DFT results

Task: estimate the r2SCAN meta-GGA result for ZrNi2Al5 (I4/mmm, No. 139).
Answer: energy liberated by reaction with solid Al 0.31 eV per Al atom and first-step aluminum uptake by weight of starting material 7.9 %